| compound | symmetry | case | method | result | observed |
|---|---|---|---|---|---|
| lanthanum cerium silicide LaCeSi | I4/mmm, tetragonal | - | r²SCAN | La magnetic moment 0.17 μ_B; Ce magnetic moment 0.74 μ_B; Si magnetic moment -0.05 μ_B | - |
| A15 Ta3Sn | - | -2.4% biaxial strain parallel to (001) | vdW-DF3-opt1 | DOS within ~0.2 eV of EF 1.083 states/eV per atom; elastic strain energy 21.87 meV atom⁻¹; mean biaxial stress (tension positive) -9.015 GPa | - |
| IrSe2 | P-3m1 | - | r²SCAN | theoretical density 8.68 g/cm^3; E_coh 4.37 eV/atom | - |
| As2 Mo1 O9 Rb2 | P-1, triclinic | - | r²SCAN | mean Bader atomic volume of rubidium 26.8 Å³; mean Bader atomic volume of molybdenum 8.9 Å³; mean Bader atomic volume of arsenic 7.9 Å³; mean Bader atomic volume of oxygen 16.8 Å³ | - |
| palladium bismuth arsenide Pd3Bi2As | Cmc2_1, orthorhombic | - | r²SCAN | lightness (L*) 84; CIE a* -1; CIE 1976 b* coordinate 3; CIELAB chroma C* 3 | - |
| CuMgAs2O7 | P21/c | - | r²SCAN | mean force-constant self-term for Cu 190 N/m; mean force-constant self-term for Mg 143 N/m; mean force-constant self-term for As 782 N/m; mean force-constant self-term for O 286 N/m | - |
| (1 1 0) intermetallic TaAu2Cu surface | P4mm, tetragonal | 10.1 Å thick layer | r²SCAN+SOC | DOS within ~0.2 eV of EF 0.622 states/eV per atom | - |
| Br3 Ga1 Ge1 | Cmcm, orthorhombic | - | r²SCAN+rVV10 | electron effective mass along [100] 0.21 m_0; electron mass parallel to the b-axis 0.46 m_0; electron mass parallel to the c-axis 1.4 m_0 | - |
| magnesium zinc phosphide Mg2ZnP2 | P3m1, trigonal | at a temperature of 300 K | r²SCAN | lattice contribution to the thermal conductivity along a within one grain of size 100 nm 1.8 W m-1 K-1; κL ∥ b (within one 100 nm grain) 1.8 W m-1 K-1; phonon thermal conductivity in the c direction inside one 100 nm grain 1.1 W m-1 K-1 | - |
| intermetallic LaYNi3 | Cmcm, orthorhombic | - | r²SCAN | electric field gradient Vzz at La -7.39 ×10²¹ V/m²; La quadrupolar asymmetry parameter ηQ 0.03; La quadrupolar coupling magnitude 36.8 MHz; highest ν_NQR(La) 7.89 MHz; electric field gradient Vzz at Y -3.63 ×10²¹ V/m²; Y quadrupolar asymmetry parameter ηQ 0.34 | - |
| rhombohedral Ge4Sb2Te7 | - | - | r²SCAN+rVV10 | E above hull 27 meV atom⁻¹; E_coh 3.09 eV/atom; theoretical density 6.34 g/cm^3; formation energy per atom including spin-orbit coupling -0.058 eV/atom | density 6.408 g/cm³ (trigonal, calculated from lattice parameters), formation enthalpy -134.9 kJ/mol, or -0.10755 eV/atom (layered tetradymite-like, 298 K, silver-saturated, extrapolated from 455-505 K, EMF of galvanic cells) |
| strontium gallium germanide Sr3Ga4Ge4 | C2/m, monoclinic | - | r²SCAN | lightness (L*) 75; CIE a* 1; CIE 1976 b* coordinate -1; CIELAB chroma C* 1 | - |